Sc3RuZn8 [P3m1]
functional: r²SCAN
3d-projected electron count per Sc site in the occupied bands: 2.2
band center ε_3d − E_F of occupied Sc states: -1.61 eV
4d-projected electron count per Ru site in the occupied bands: 7.8
band center ε_4d − E_F of occupied Ru states: -1.59 eV
3d-projected electron count per Zn site in the occupied bands: 9.9
band center ε_3d − E_F of occupied Zn states: -7.48 eV

SnCdGeO4 [Pmc2_1]
functional: PBEsol
remark: without LO-TO splitting
top zone-centre optical mode: 613 cm-1

NbTl2RbBr8 [P2/m]
functional: r²SCAN + spin-orbit coupling
r²SCAN energy gap with spin-orbit interaction: 0.74 eV

C5H6NO3P [Pna2_1]
functional: r²SCAN+rVV10
2p-projected electron count per C site in the occupied bands: 2.9
occupied C 2p band center relative to the valence band maximum: -4.59 eV
1s-projected electron count per H site in the occupied bands: 0.6
occupied H 1s band center relative to the valence band maximum: -6.00 eV
3p-projected electron count per P site in the occupied bands: 1.3
occupied P 3p band center relative to the valence band maximum: -4.94 eV